Simulation summary

InAlPAs (Pmm2), +3% uniaxial strain along [001]
functional: DFT (PBEsol)
lowest optical phonon at the zone centre (negative if imaginary): 75.99 cm⁻¹

calcium hafnium niobium nitride Ca₃Hf₂NbN₆ (C2/m)
functional: r2SCAN meta-GGA
electrons per atom (filled shells, Hf 5d): 2.1
band centre from the Fermi level (filled shells, Hf 5d): -4.54 eV
electrons per atom (filled shells, Nb 4d): 3.0
band centre from the Fermi level (filled shells, Nb 4d): -4.78 eV
electrons per atom (filled shells, N 2p): 4.4
band centre from the Fermi level (filled shells, N 2p): -4.06 eV

barium cerium iridium oxide Ba₄CeIr₂O₁₂ (R3̄m), (0001) facet
functional: r2SCAN meta-GGA
surface ionization energy: 4.28 eV

cobalt nickel indium antimonide CoNi₂InSb (P6̄m2), uniaxially strained by +1.5% along [11̄00]
functional: MACE-MPA-0 (machine-learned potential)
energy relative to the unstrained cell: 1.274 meV/atom
uniaxial stress, positive in tension: 1.703 GPa

Ca₂GeSe₃ (Immm)
functional: r2SCAN+rVV10 shifted to the HSE06 gap
calculated onset above band gap: 0.08 eV
onset of direct absorption at 10 per μm: 2.02 eV
efficiency of an ideal solar cell 0.5 μm thick by direct absorption: 21.9 %

HgZn₅Se₄Te₂ (P31m)
functional: r2SCAN meta-GGA
calculated smallest direct gap: 0.983 eV

Nb₁₂Mn₃Ru intermetallic (Pm3̄m), (210) facet
functional: r2SCAN meta-GGA
surface energy: 2.47 J/m2

rubidium gold chloride Rb₅AuCl₄ (I4/mmm)
functional: r2SCAN+rVV10
elastic constant (C11): 27.3 GPa
elastic constant (C12): 20.0 GPa
elastic constant (C13): 4.1 GPa
elastic constant (C33): 43.7 GPa
elastic constant (C44): 4.0 GPa
elastic constant (C66): 19.5 GPa

GeP (R-3m)
functional: r2SCAN+rVV10
interband ε2 (0.5 eV): 0.00
interband ε2 (0.75 eV): 0.00
interband ε2 (1 eV): 0.01
interband ε2 (1.25 eV): 0.03
interband ε2 (1.5 eV): 0.13
interband ε2 (2 eV): 2.2

scandium titanium tin carbide Sc₄Ti₂Sn₃C₃ (C2/c)
functional: r2SCAN meta-GGA
calculated band gap with spin-orbit coupling: 0.00 eV

MnBAsO (Pmc21)
functional: HSE06 hybrid DFT
net moment: 0.00 μB/atom

Rh₄Ir intermetallic (I4/m)
functional: r2SCAN meta-GGA
unscreened plasma energy of free electrons: 9.00 eV
least unscreened plasma energy over polarisations: 8.92 eV
lowest plasmon: 9.04 eV
plasmonic quality −ε1/ε2 at 633 nm: 1.0
sunlight absorbed by an opaque piece: 17 %
daylight through a 10 nm film: 9 %

manganese cobalt silicide Mn₂CoSi (I4/mmm)
functional: r2SCAN meta-GGA
colour CIELAB (L*): 74
colour CIELAB (a*): 3
colour CIELAB (b*): -1
colour CIELAB (C*): 3

C16H15ClN2O2S (P-1)
functional: r2SCAN+rVV10
electrons per atom (filled shells, N 2p): 3.6
band centre from the valence band top (filled shells, N 2p): -4.98 eV
electrons per atom (filled shells, S 3p): 3.8
band centre from the valence band top (filled shells, S 3p): -3.37 eV
electrons per atom (filled shells, Cl 3p): 5.1
band centre from the valence band top (filled shells, Cl 3p): -3.11 eV

scandium iron tin germanide ScFe₆Sn₄Ge₂ (P6/mmm)
functional: r2SCAN meta-GGA
sizes of spin moments (with spin-orbit coupling, Fe): 2.62 μB

Cs₂Sr₂PAs (P4mm)
functional: PBEsol+D3(BJ)
energy of formation: -0.83 eV/atom

scandium vanadium oxide ScV₂O₆ (Cm)
functional: r2SCAN+U
bulk modulus: 136 GPa

gallium vanadium oxide Ga₃VO₇ (R3m)
functional: HSE06 hybrid DFT
calculated least direct gap: 5.02 eV
calculated band gap with spin-orbit coupling: 4.99 eV

Ag₂HgSnTe₂Se₂ (C2)
functional: r2SCAN + spin-orbit coupling
remark: The undoped crystal's own electrons and holes change the coefficient by 10 μV/K or more up to 10¹⁹ per cm³ at 300 K, up to 10¹⁹ at 600 K and up to 10²⁰ at 900 K, and the second set's often at heavier doping and lower temperature too. Those values, of which some even have their sign reversed, hang on the gap, and on giving electrons and holes the same relaxation time. r2SCAN usually makes a gap too narrow. HSE06 gives these bands a gap of 0.32 eV
undoped Seebeck coefficient with scattering by density of states (300 K): -113 μV/K
undoped Seebeck coefficient with scattering by density of states (600 K): -78 μV/K
undoped Seebeck coefficient with scattering by density of states (900 K): -59 μV/K

ZnSe(110) covered by Bi₂GeO₅(100)
functional: r2SCAN+rVV10 with HSE06 band edges
valence offset (film less substrate): -1.91 eV
conduction offset (film less substrate): -0.715 eV

CdHg₂In₃Sb₃S₃ (Cm)
functional: AM05
volume: 30.7 Å³/atom

lanthanum mercury oxide La₃HgO₂ (Immm), (010) facet
functional: r2SCAN meta-GGA
work function: 2.46 eV

CaLiLuIn intermetallic (F4̄3m)
functional: BEEF-vdW
lowest optical phonon at the zone centre (negative if imaginary): 97.24 cm⁻¹

Mg₃HgRhNi intermetallic (C2)
functional: HISS
density of states within about 0.4 eV of the Fermi level: 0.281 states/eV per atom
energy of mixing from Mg4RhNi and Hg4RhNi in the I422 structure: -56.84 meV/atom